Formula	Symmetry	Method	Remark	Magnetic moment per formula unit [μB]
Sc4TiSb5	No. 139	r2SCAN	-	0.00
Bi5In2O12	No. 12	r2SCAN+rVV10	-	0.00
CoPd3	Pm-3m	PBEsol	-	3.14
Al4SiTe4	No. 82	HSEsol	-	0.00
Mn(BF4)F	No. 62	r2SCAN+U	-	0.00
Mg10Cr3S13	No. 146	r2SCAN	-	0.00
Heusler Co2MnSn	-	PBE	-	5.0
KH4Cl5	I41/a	r2SCAN+rVV10	-	0.00
Ra6NpO8	Fm-3m	r2SCAN+U	-	3.0
Sc5Ti3N8	No. 166	r2SCAN	-	0.00
VMoFe	No. 129	PBEsol	another spin order may be lower	1.54
InWO4	P2/c	r2SCAN+U	-	0.00
Na2Si2O5 (sodium disilicate)	No. 67	r2SCAN	-	0.00
Li2Pd2Be7B	R3m	r2SCAN	-	0.00
CoGaGe	R-3m	r2SCAN	-	0.00
double perovskite Ca2LuTaO6	-	PBE	-	0.00
Ta2Te5	No. 11	r2SCAN+rVV10	-	0.00
KGeIO6	P312	r2SCAN	-	0.00
Ag3Ta4O12	No. 204	r2SCAN	the magnetic order is undecided	1.00
Li3SbS4 (lithium thioantimonate)	No. 161	r2SCAN	-	0.00
ErSeBr	Pmmn	r2SCAN+D3(BJ)	not the ground state	3.0
Mn4Ni2RhPd	No. 139	r2SCAN	-	0.00
cubic strontium molybdate(IV)	No. 221	r2SCAN	-	0.00
SrCdI4	No. 63	r2SCAN+rVV10	-	0.00
Y4BiO4Br	No. 74	r2SCAN	-	0.00
Mn3Se4	No. 227	BEEF-vdW	-	3.11
MnRh	No. 221	r2SCAN	other calculations of this phase find no net moment	4.14
BaY2CoO5	Immm	r2SCAN+U	-	0.00
MnOsAl3	No. 123	r2SCAN	-	2.88
Na3CoFeO5	C2	r2SCAN	-	0.00
AcSnBr	No. 129	r2SCAN+rVV10	-	0.00
LiCaCd	Imm2	PBEsol	-	0.00